Calculated properties

cubic Co1 Fe7 O24 Sr8 in Pm-3m by HSE => calculated E_g 0.0 eV
CaMoF5 in C2/c by r2SCAN+U => constant-volume specific heat (Cv, 298 K) 0.645 J/(g K)
monoclinic Ba1 Pd1 Si1 in P21/c by r²SCAN => interband imaginary permittivity ε″ at 3 eV 8.6, interband imaginary permittivity ε″ at 5 eV 5.9
monoclinic ordered Rb0.5K0.5InBr2 in P2/m by r2SCAN+rVV10 => V_zz(Rb) 0.43 ×10²¹ V/m², EFG asymmetry (Rb) 0.93, unsigned quadrupole coupling constant (QCC) of Rb 1.40 MHz, highest zero-field quadrupole resonance frequency of the Rb nuclei 0.796 MHz, V_zz(K) 0.20 ×10²¹ V/m², EFG asymmetry (K) 0.91